DFT results

We ran MS2 on YHg2 (P6/mmm) and found that its volume of the conventional unit cell (3 atoms) is 70.39 Å³.
When C4Cl3CoO4Pb (R3) is calculated with r2SCAN+rVV10, the volume of the conventional unit cell (hexagonal axes, Z = 3) is 766.3 Å³.